Computed values

TiSi3C4 (space group Pmm2) by GFN1-xTB (tight binding) → conventional cell volume (Z = 1) 97.16 Å³
tetragonal InCo2Ti2 (space group P4/mbm, #127) by SevenNet-0 (machine-learned potential) → cell volume (Z = 2) 146.8 Å³
tetragonal ordered Ba0.1Sr0.4Ca0.5 (space group P4/mmm, #123) by DFT-r2SCAN → unit cell volume (10 atoms) 504.8 Å³
triclinic MnCoNaRbSe3 (space group P-1, #2) by DFT-r2SCAN → cell volume (42 atoms) 1126 Å³
Li2MgZnH6 (space group R3) by DFT-HSE06 → cell volume V (hexagonal axes) 266.0 Å³, number of formula units Z 3
cubic RuTlCs2F6 (space group Fm-3m, #225) by DFT-r2SCAN → unit-cell volume 799.2 Å³, number of formula units Z 4, volume per atom 19.98 Å³
tetragonal AlGaRu (space group I4mm, #107) by DFT-r2SCAN → unit cell volume 82.62 Å³, number of formula units Z 2, volume per atom 13.77 Å³
CaLa2CSn (space group P4/mmm) by PET-OMAD-S (machine-learned potential) → volume of the conventional unit cell (Z = 1) 132.2 Å³
Mg4Se3Cl2 (space group Fdd2) by r2SCAN+rVV10 → volume of the conventional unit cell (72 atoms) 1529 Å³
rhombohedral SrBaICl3 (space group R3m, #160) by DFT-PBEsol → unit cell volume (hexagonal axes) 609.0 Å³, number of formula units Z 3, volume per atom 33.83 Å³
hexagonal CoZrSi (space group P63mc, #186) by DFT-PBEsol → unit cell volume 88.47 Å³, number of atoms in the cell 6
LuCu6Se8 (space group Fm-3m) by DFT-PBEsol → cell volume 1525 Å³, number of atoms in the cell 60